Within r2SCAN+rVV10, LaOBr(001) covered by MgO(100) is found to have a work of separation of 0.29 J/m², a shortest distance across of 3.06 Å and an interface dipole of 0.21 eV.
Within DFT-r2SCAN, rhombohedral Fe$_{12}$GaSi$_{3}$ (R-3m, no. 166) is found to have a density of 7.52 g/cm³, an energy above competing phases of 33 meV/atom, a cohesive energy of 4.71 eV/atom and a states at Fermi level of 0.71 per eV per atom.